DFT-r2SCAN gives TiMnMgS4 in Imma a unit cell volume (Z = 4) of 560.3 Å³ and a volume per atom of 20.01 Å³.
r2SCAN+rVV10 predicts that Al3AsS3 in Cmc21 has a unit cell volume of 620.2 Å³ and a number of formula units Z of 4.